DFT results

* AuSbF₆ [R-3]: SevenNet-l3i5 (machine-learned potential) unit-cell volume (hexagonal axes) 415.9 Å³, number of atoms in the cell 24
* Ag₂CdSnS₄ [Pm]: PET-OMat-S (machine-learned potential) unit-cell volume 204.5 Å³, number of atoms in the cell 8, volume per atom 25.56 Å³